Calculated properties

Crystal & Space group & Case & Functional & Remark & Result \\
\hline
Ba$_{2}$BiInS$_{5}$ & Cmc2$_{1}$, No. 36 & at 600 K & r2SCAN+rVV10 & - & κ$_{L}$ ∥ a (within one 100 nm grain) 1.3 W/m·K; κ$_{L}$ along b in a single 100 nm grain 0.50 W/m·K; lattice thermal conductivity κ$_{L}$ of an individual 100 nm crystallite along the c axis 0.55 W/m·K \\
Ag$_{2}$Al$_{3}$Ca & P6/mmm, No. 191 & neutral Al vacancy, Al-rich & r²SCAN & - & formation enthalpy 1.16 eV \\
O$_{4}$TiV & C222$_{1}$, No. 20 & - & r2SCAN+U & - & Curie point 49 K; mean-field ordering temperature 81 K; Weiss temperature θ$_{W}$ 81 K; spin-wave bandwidth 81 meV; magnon stiffness constant D 76 meV Å²; exchange stiffness 0.45 pJ/m \\
Cu$_{3}$MnS$_{2}$Se$_{2}$ & C2, No. 5 & - & r²SCAN & - & stiffness coefficient c$_{11}$ 91.1 GPa; stiffness coefficient c$_{12}$ 65.8 GPa; stiffness coefficient c$_{13}$ 57.4 GPa; stiffness coefficient c$_{22}$ 83.7 GPa; stiffness coefficient c$_{23}$ 65.5 GPa; stiffness coefficient c$_{33}$ 94.1 GPa \\
Cl$_{6}$PdZn$_{2}$ & C2/c, No. 15 & - & r2SCAN+rVV10 & - & energy above the ground-state hull 50 meV per atom; cohesive energy 2.88 eV per atom; ρ$_{calc}$ 3.52 g/cc \\
Hf$_{2}$Ni$_{2}$Sn & P4/mbm, No. 127 & - & r²SCAN & - & electric field gradient (EFG) V$_{zz}$ at hafnium nuclei 21.2 ×10²¹ V/m²; η of the EFG at Hf 0.70; magnitude of e²qQ/h at the Hf site 1725 MHz; max. NQR freq. (Hf) 350 MHz; electric field gradient (EFG) V$_{zz}$ at nickel nuclei -3.43 ×10²¹ V/m²; η of the EFG at Ni 0.07 \\
H$_{5}$Li$_{2}$Pd & Cmcm, No. 63 & - & r²SCAN & - & lightness in the CIE L*a*b* color space 70; colour parameter a* 0.00; b* value 0.00; CIELAB chroma C* 0.00 \\
Ta4WPd3Se & P4/nmm & compare: mixture & BEEF-vdW & - & E$_{f}$ (BEEF-vdW) -0.330 eV per atom; formation energy uncertainty from the BEEF-vdW ensemble 0.052 eV per atom; spread of ΔE = E − E(competing-phase mixture) 7 meV per atom; share of ensemble functionals that energetically favor it over the mixture of competing phases 0.00 % \\
ordered Ga$_{0.25}$Al$_{0.75}$N & C2/m, No. 12 & -3% biaxial strain in the (001) plane & r²SCAN & - & lowest zone-center optical phonon frequency (negative if imaginary) 231.3 cm⁻¹; lattice thermal conductivity (κ$_{xx}$ + κ$_{yy}$ + κ$_{zz}$)/3 at 300 K with one isotope per element 34.00 W/m·K \\
Sn4TeS3 & Pm & - & r2SCAN+rVV10 and r2SCAN & - & peak center of the strongest Raman line 128 cm⁻¹; percentage contribution of the strongest mode to the total integrated Raman intensity 29; differential Raman cross section per unit volume of the strongest line 91000 ×10⁻⁹ per cm per sr; Raman efficiency (total) 320000 ×10⁻⁹ per cm per sr; average electronic dielectric constant 15.24 \\
CrCu$_{2}$Pt$_{3}$ & Cmmm, No. 65 & - & r²SCAN & - & ΔH$_{f}$ -0.29 eV per atom \\
SnO & P4/nmm & Br migration by the interstitial mechanism, tetragonal, charge +1 & r²SCAN & - & barrier to migration along the (0 0 1) plane 0.93 eV; upper bound to the energy barrier for migration in three dimensions 2.34 eV \\
TiReS$_3$Se & R3m & - & BEEF-vdW & - & volume 19.8 Å³ per atom \\
ZnTe & F-43m & Al on Zn's site next to Cl on Te's site & HSE & Al_Zn–Cl_Te(-2) can rearrange into a lower defect; the host may rearrange around Al_Zn–Cl_Te(-2); Al_Zn–Cl_Te can rearrange into a lower defect; the host may rearrange around Cl_Te(-1) & association energy for Al$_{Zn}^{+}$ + Cl$_{Te}^{-}$ + 2 e⁻ → (Al$_{Zn}$–Cl$_{Te}$)$^{2-}$ (positive = bound) 0.84 eV \\
GeO$_{6}$TeZn & P312, No. 149 & - & HSE & doubtful: it includes the strain energy of another functional's geometry & ΔH$_{f}$ -1.31 eV per atom \\
Be$_{2}$RuZn & P4/mmm, No. 123 & - & r²SCAN & - & rms Fermi velocity 7.55 10⁵ m/s; plasma energy along the a direction 6.76 eV; plasma frequency for light polarized along b 6.76 eV; plasma frequency along the c axis 5.61 eV \\